formula  symmetry  theory  result
La3AlGe3  Imm2  DFT-r2SCAN  unit-cell volume 360.2 Å³; number of formula units Z 2
matlockite-type PbFI  -  DFT-PBEsol  conventional cell volume (6 atoms) 157.8 Å³
orthorhombic CaSrRu2O6  Imm2, No. 44  DFT-PBE  cell volume 242.1 Å³; number of formula units Z 2; volume per atom 12.11 Å³
monoclinic CoSbS  P2_1/c, No. 14  r2SCAN+rVV10  volume of the unit cell (Z = 4) 202.0 Å³
monoclinic Sc2GeHfO7  Cm, No. 8  DFT-PBEsol  volume of the conventional unit cell 296.2 Å³; number of formula units Z 2; volume per atom 13.46 Å³
rhombohedral In4P2NSb  R3m, No. 160  DFT-r2SCAN  volume of the unit cell (hexagonal axes) 602.7 Å³; number of atoms in the cell 24
monoclinic Hf2W2N5  C2/m, No. 12  PET-OMat-S (machine-learned potential)  conventional cell volume 207.3 Å³; number of atoms in the cell 18
anatase-type ZrO2  -  PET-OMAD-S (machine-learned potential)  unit cell volume (Z = 4) 169.9 Å³
tetragonal YSiTe  P4/nmm, No. 129  r2SCAN+D4  cell volume (6 atoms) 146.9 Å³
monoclinic Li2Al2SeTe3  C2, No. 5  SG4  unit cell volume 441.6 Å³; number of atoms in the cell 16
trigonal TaMoS3Te  P3m1, No. 156  r2SCAN+rVV10  unit cell volume 122.8 Å³; number of formula units Z 1; volume per atom 20.47 Å³
Sc3AlGaN5  Imm2  DFT-HSE06  volume of the conventional unit cell (20 atoms) 209.0 Å³
hexagonal BaPtAs  P-6m2, No. 187  r2SCAN-L  conventional cell volume (Z = 1) 78.76 Å³
rhombohedral Ac2PBr  R-3m, No. 166  DFT-r2SCAN  cell volume V (hexagonal axes, Z = 3) 387.2 Å³
tetragonal SrPdTe  I4_1md, No. 109  DFT-HSE06  cell volume (Z = 4) 326.7 Å³; volume per atom 27.23 Å³
monoclinic Ti4Nb3MoFe4  P2/m, No. 10  DFT-PBEsol  unit-cell volume (Z = 1) 176.4 Å³; volume per atom 14.70 Å³
KLiI2  P4/mmm  PET-OMAD-S (machine-learned potential)  cell volume 143.1 Å³; number of atoms in the cell 4; volume per atom 35.78 Å³
MoSi  Pm-3m  DFT-r2SCAN  volume of the unit cell 27.80 Å³; number of formula units Z 1
hollandite-type KMn6O12  I4/m, No. 87  DFT-r2SCAN  unit-cell volume 822.3 Å³; number of atoms in the cell 76
rhombohedral ScGe3O6H3  R3m, No. 160  PET-OMAD-S (machine-learned potential)  cell volume (hexagonal axes) 517.9 Å³; number of formula units Z 3
triclinic Li5CuO4  P-1, No. 2  DFT-r2SCAN  conventional cell volume (Z = 1) 86.70 Å³
monoclinic Sn3GeS6  P2_1/m, No. 11  r2SCAN+rVV10  unit cell volume (20 atoms) 474.2 Å³
L12 TiAl3  Pm-3m, No. 221  DFT-HSE06  conventional cell volume 61.91 Å³; number of atoms in the cell 4
rhombohedral Mg5S4Se  R3m, No. 160  DFT-r2SCAN  cell volume (hexagonal axes) 701.3 Å³; number of atoms in the cell 30; volume per atom 23.38 Å³
monoclinic RbLi3S2  C2/m, No. 12  PET-MAD-S 1.6 (machine-learned potential)  cell volume 499.3 Å³; number of formula units Z 4; volume per atom 20.80 Å³
C7H6N4S3  P-1  HSE06+D3  unit-cell volume 498.4 Å³; number of atoms in the cell 40; volume per atom 12.46 Å³
tetragonal InS  I4/mcm, No. 140  DFT (LDA)  cell volume V 371.5 Å³; number of formula units Z 8; volume per atom 23.22 Å³
trigonal Al6As2PSb3  P31m, No. 157  DFT-r2SCAN  unit cell volume 307.3 Å³; number of formula units Z 1
cubic Pb2NbIrO6  Fm-3m, No. 225  DFT-PBEsol  cell volume V (40 atoms) 507.2 Å³; volume per atom 12.68 Å³
CsBi4Te6  C2/m  r2SCAN+rVV10  unit-cell volume (88 atoms) 3260 Å³
trigonal In2PN  P3m1, No. 156  DFT-PBEsol  conventional cell volume (Z = 3) 240.2 Å³; volume per atom 20.02 Å³
β-B2O3  Cmc2_1, No. 36  r2SCANh  unit cell volume 147.8 Å³; number of formula units Z 4